## KCaBeBr5 in C2/c
r²SCAN+rVV10 results
volume per atom: 31.1 Å3/atom

## HgLiI$_{3}$ in Cmc2$_{1}$, no. 36
r²SCAN shifted to the HSE06 gap + spin-orbit coupling results
computed absorption onset relative to the band gap: 0.04 eV
photon energy at which the direct absorption coefficient reaches 10 μm⁻¹: 3.09 eV
direct optical absorption coefficient α at λ = 589 nm: 0.00 per μm
photovoltaic efficiency limit of a 0.5 μm film from direct optical transitions: 13.2 %

## U$_{2}$LaRb$_{3}$Se$_{6}$ in C2/m, no. 12
HSE06 hybrid DFT results
computed E$_{gap}$: 1.05 eV

## Li$_{4}$As$_{2}$O$_{7}$ in P$\bar{1}$, no. 2, temperature: 300 K
r2SCAN meta-GGA results
cubic anharmonic force as a percentage of the harmonic force at classical thermal displacements: 17
percentage of the inverse lifetime of heat-carrying phonons due to four-phonon collisions: 15
coherence contribution to lattice thermal conductivity in percent: 7